Computed values

Cd4ZnTe5 [I-4m2] by DFT-LDA -> conventional cell volume 637.2 Å³, number of atoms in the cell 20, volume per atom 31.86 Å³
LiNaGeF6 [P312] by HSE06 hybrid DFT -> cell volume (9 atoms) 109.8 Å³
InBi [F-43m] by r2SCAN meta-GGA -> unit cell volume (8 atoms) 308.7 Å³
Os [P63/mmc] by r2SCAN meta-GGA -> volume of the conventional unit cell 28.02 Å³, number of atoms in the cell 2
AlBN2 [P-6m2] by PBE+D3(BJ) -> unit cell volume 48.65 Å³, number of atoms in the cell 4, volume per atom 12.16 Å³
In3AlAs2Bi2 [P3m1] by HSE06 hybrid DFT -> volume of the unit cell (8 atoms) 252.8 Å³
Ti3Pd7 [C2/m] by MEAM (force field) -> volume of the unit cell (20 atoms) 300.3 Å³
AlB2-type manganese diboride by PET-OMat-S (machine-learned potential) -> conventional cell volume 22.64 Å³, number of atoms in the cell 3
Fe7Al [I4/mmm] by r²SCAN+rVV10 -> cell volume 187.8 Å³, number of atoms in the cell 16, volume per atom 11.74 Å³
Cr3Si4 [I4/mmm] by PET-OMat-S (machine-learned potential) -> volume of the unit cell (14 atoms) 166.4 Å³
Y3Pd2 [R-3] by r²SCAN+rVV10 -> conventional cell volume (hexagonal axes) 1089 Å³, number of atoms in the cell 45, volume per atom 24.21 Å³
BaAg2Sn3 [P6/mmm] by optB88-vdW -> cell volume V (6 atoms) 165.4 Å³, volume per atom 27.57 Å³